Simulation summary

Ba2Ir2In (space group C2/c)
functional: DFT-r2SCAN
interband imaginary permittivity ε″ at 0.5 eV: 19
interband imaginary permittivity ε″ at 0.75 eV: 21
interband imaginary permittivity ε″ at 1 eV: 19
interband imaginary permittivity ε″ at 1.25 eV: 19
interband imaginary permittivity ε″ at 1.5 eV: 17
interband imaginary permittivity ε″ at 2 eV: 19

Ba2AuAl7 (space group P4mm)
functional: DFT-r2SCAN
interband imaginary permittivity ε″ at 3 eV: 17
interband imaginary permittivity ε″ at 5 eV: 4.7